Computed values

compound & symmetry & theory & remark & result & lab value \\
\hline
C$_{14}$H$_{11}$ClO$_{2}$ & #2 & r2SCAN+rVV10 & - & energy above the convex hull 197 meV/atom; cohesive energy of the solid 5.18 eV atom⁻¹; calculated density 1.51 g/cm3 & - \\
GaVO$_{3}$ & #62 & r2SCAN+U & - & energy above the convex hull 109 meV/atom; calculated density 5.63 g/cm3 & - \\
Cs2NaInBi2 & Ibam & r2SCAN+rVV10 & - & energy above the convex hull 0.0 meV/atom; cohesive energy of the solid 2.31 eV atom⁻¹; calculated density 5.61 g/cm3; ΔE$_{f}$ with SOC -0.564 eV atom⁻¹ & - \\
C$_{13}$H$_{10}$ClNO$_{3}$S & #2 & r2SCAN+rVV10 & - & energy above the convex hull 277 meV/atom; cohesive energy of the solid 5.07 eV atom⁻¹; calculated density 1.69 g/cm3 & - \\
FrSH & #87 & r2SCAN+rVV10 & - & energy above the convex hull 0.0 meV/atom; calculated density 5.30 g/cm3; ΔE$_{f}$ with SOC -0.927 eV atom⁻¹ & - \\
CuAlTeO$_{6}$ & #102 & r2SCAN & - & energy above the convex hull 21 meV/atom; cohesive energy of the solid 4.55 eV atom⁻¹; calculated density 5.83 g/cm3; ΔE$_{f}$ with SOC -1.560 eV atom⁻¹ & - \\
Rb2YbCdAs2 & P-4m2 & r2SCAN+rVV10 & - & energy above the convex hull 0.0 meV/atom; cohesive energy of the solid 2.74 eV atom⁻¹; calculated density 5.49 g/cm3; ΔE$_{f}$ with SOC -0.847 eV atom⁻¹ & - \\
Ba2FeV2O9 & P21/m & r2SCAN+U & - & energy above the convex hull 43 meV/atom; calculated density 4.58 g/cm3 & - \\
ErAl$_{3}$C$_{3}$ & #194 & r2SCAN & 4f levels left out & energy above the convex hull 0.0 meV/atom; calculated density 5.48 g/cm3 & - \\
HgS (mercury(II) sulfide) & #31 & r2SCAN+rVV10 & - & energy above the convex hull 82 meV/atom; cohesive energy of the solid 2.07 eV atom⁻¹; calculated density 8.14 g/cm3; ΔE$_{f}$ with SOC -0.168 eV atom⁻¹ & HgS (F-43m): cohesive energy 95 kcal/mol (four-coordinate structure); HgS (cinnabar, P3121): density 8.2 g/cm³ (calculated from X-ray cell); HgS (phase not stated): formation enthalpy -58.2 kJ/mol (298 K) \\
21R-SiC & R3m & r2SCAN & - & energy above the convex hull 0.0 meV/atom; cohesive energy of the solid 6.44 eV atom⁻¹; calculated density 3.22 g/cm3 & SiC (6H, P63mc): density 3.21 g/cm³; SiC (phase not stated): cohesive energy 283 kcal/mol, or 6.14 eV per atom (heat of vaporization) \\
RbTlFe$_{2}$Cl$_{8}$ & #12 & r2SCAN+U+rVV10 & - & energy above the convex hull 26 meV/atom; calculated density 3.08 g/cm3; ΔE$_{f}$ with SOC -1.266 eV atom⁻¹ & - \\
CsTlMgBr$_{6}$ & #149 & r2SCAN+rVV10 & - & energy above the convex hull 47 meV/atom; cohesive energy of the solid 2.81 eV atom⁻¹; calculated density 4.09 g/cm3; ΔE$_{f}$ with SOC -1.267 eV atom⁻¹ & - \\
C$_{13}$H$_{9}$N$_{3}$O$_{2}$ & #4 & r2SCAN+rVV10 & - & energy above the convex hull 371 meV/atom; cohesive energy of the solid 5.21 eV atom⁻¹; calculated density 1.56 g/cm3 & - \\
La$_{4}$As$_{2}$O$_{3}$S$_{6}$ & #45 & r2SCAN & - & energy above the convex hull 0.0 meV/atom; cohesive energy of the solid 5.43 eV atom⁻¹; calculated density 4.58 g/cm3 & - \\
Ra$_{2}$LuAsO$_{6}$ & #225 & r2SCAN & - & energy above the convex hull 110 meV/atom; cohesive energy of the solid 5.44 eV atom⁻¹; calculated density 9.46 g/cm3; ΔE$_{f}$ with SOC -2.717 eV atom⁻¹ & - \\